Formula & Space group & Theory & V/N [Å3/atom] \\
\hline
S$_3$Se$_3$SnW$_2$ & Cm, #8 & PET-OMat-S+D3(BJ) (machine-learned potential) & 20.6 \\
Al$_3$Au$_2$Ba & C2/m, #12 & DFT (r2SCAN) & 22.4 \\
AuHfO$_5$Tl & P42$_1$2, #90 & DFT (r2SCAN) & 11.9 \\
CaRb$_2$Se$_4$Th & P2/m, #10 & optB86b-vdW & 32.0 \\